Compound  Space group  Functional  P type limit above valence band [eV]  N type limit below conduction band [eV]
Cd3ZnO4  Pmn21  r2SCAN with HSE06 band edges  0.34  -2.29
Zn3Te2Se  No. 9  r2SCAN+rVV10 with HSE06 band edges  -0.51  0.29
Mg3Te2Se  No. 9  r2SCAN+rVV10 with HSE06 band edges  0.31  -0.30
ordered Mg0.75Zn0.25S  No. 215  r2SCAN with HSE06 band edges  0.39  -0.01